{"formula": "eta-carbide-type Ti₃Zn₃O", "xc": "DFT-r2SCAN", "interband ε2 (3 eV)": 16, "interband ε2 (5 eV)": 9.4}